Simulation summary

1. C (carbon) in Fd-3m, cubic, substitutional sulfur atom next to a substitutional magnesium atom: HSE06 (remark: shallow levels aren't counted) highest thermodynamically stable charge state 2 e, lowest charge at which the defect is stable -2 e
2. theta-Al2O3 in C2/m, F on O's site next to interstitial H: HSE06 (remark: shallow levels aren't counted) highest thermodynamically stable charge state 2 e, lowest charge at which the defect is stable -2 e
3. wurtzite aluminum nitride in P6₃mc, hexagonal, nitrogen vacancy next to a beryllium substitutional on aluminum: HSE06 (remark: shallow levels aren't counted) highest thermodynamically stable charge state 2 e, lowest charge at which the defect is stable -1 e
4. bixbyite indium oxide, fluorine interstitial defect next to a zirconium substitutional on indium: HSE06 (remark: shallow levels aren't counted) highest thermodynamically stable charge state 1 e, lowest charge at which the defect is stable 0 e
5. rutile TiO2 in P42/mnm, Mg on Ti's site: HSE06 (remark: sensitive to the host's soft mode; shallow levels aren't counted) highest thermodynamically stable charge state 0 e, lowest charge at which the defect is stable -2 e
6. zinc-blende gallium phosphide in F-43m, cubic, oxygen substitutional on phosphorus: HSE06 (remark: shallow levels aren't counted) highest thermodynamically stable charge state 1 e, lowest charge at which the defect is stable -1 e
7. zinc-blende gallium antimonide, antimony vacancy next to a zinc substitutional on gallium: HSE06 (remark: shallow levels aren't counted) highest thermodynamically stable charge state 2 e
8. α-germanium, substitutional tin atom next to a substitutional sulfur atom: HSE06 (remark: shallow levels aren't counted) highest thermodynamically stable charge state 2 e, lowest charge at which the defect is stable 0 e
9. monoclinic HfO2 in P21/c, Si on Hf's site next to Y on Hf's site: HSE06 (remark: shallow levels aren't counted) highest thermodynamically stable charge state 2 e
10. fluorite calcium fluoride, fluorine vacancy next to a fluorine vacancy: HSE06 (remark: shallow levels aren't counted) highest thermodynamically stable charge state 2 e, lowest charge at which the defect is stable -1 e
11. InGaZnO4 in P2/m, Zn on Ga's site next to interstitial H, an ordered alloy: HSE06 (remark: shallow levels aren't counted) highest thermodynamically stable charge state 1 e, lowest charge at which the defect is stable 0 e
12. diamond cubic silicon in Fd-3m, cubic, nickel interstitial defect next to a substitutional nitrogen atom: HSE06 (remark: shallow levels aren't counted) highest thermodynamically stable charge state 1 e
13. β-silicon nitride in P6₃/m, hexagonal, nitrogen vacancy next to a hafnium substitutional on silicon: HSE06 (remark: shallow levels aren't counted) highest thermodynamically stable charge state 3 e, lowest charge at which the defect is stable -3 e
14. zinc-blende GaAs in F-43m, C on As's site next to a vacancy of Ga: HSE06 (remark: C_As–v_Ga(0) can rearrange into a lower defect; the host may rearrange around C_As–v_Ga(0); C_As–v_Ga can rearrange into a lower defect; shallow levels aren't counted) highest thermodynamically stable charge state 0 e
15. wurtzite BeO in P63mc, vacancy of Be next to a vacancy of O: HSE06 (remark: shallow levels aren't counted) highest thermodynamically stable charge state 2 e
16. monoclinic gallium oxide, oxygen vacancy next to a sulfur substitutional on oxygen: HSE06 (remark: S_O–v_O(+6) may not be converged; the host may rearrange around S_O–v_O(+6); shallow levels aren't counted) highest thermodynamically stable charge state 6 e